{"formula": "monoclinic KLaPdO3", "sg": "C2/m", "xc": "GGA-PBE", "volume of the conventional unit cell [Å³]": 397.3, "number of atoms in the cell": 24}
{"formula": "wurtzite magnesium monoxide", "xc": "SevenNet-0+D3(BJ) (machine-learned potential)", "volume of the conventional unit cell [Å³]": 47.58, "number of formula units Z": 2, "volume per atom [Å³]": 11.89}
{"formula": "hexagonal LaCuAl", "sg": "P-6m2", "xc": "rev-vdW-DF2", "volume of the conventional unit cell (Z = 1) [Å³]": 67.26, "volume per atom [Å³]": 22.42}
{"formula": "Ba4PbAcIn2O10", "sg": "P4/mmm", "xc": "GGA-PBEsol", "volume of the conventional unit cell (18 atoms) [Å³]": 311.8}
{"formula": "monoclinic Si2Ge", "sg": "Pm", "xc": "PET-MAD-S 1.6 (machine-learned potential)", "volume of the conventional unit cell (12 atoms) [Å³]": 243.9, "volume per atom [Å³]": 20.32}
{"formula": "tetragonal HfNi3", "sg": "I4/mmm", "xc": "r2SCAN meta-GGA", "volume of the conventional unit cell [Å³]": 202.1, "number of formula units Z": 4, "volume per atom [Å³]": 12.63}
{"formula": "Na3SnNb2N5", "sg": "R3m", "xc": "r2SCAN meta-GGA", "volume of the conventional unit cell (hexagonal axes, 33 atoms) [Å³]": 436.3, "volume per atom [Å³]": 13.22}
{"formula": "orthorhombic Al2SeF4", "sg": "Amm2", "xc": "r2SCAN+rVV10", "volume of the conventional unit cell (154 atoms) [Å³]": 2418}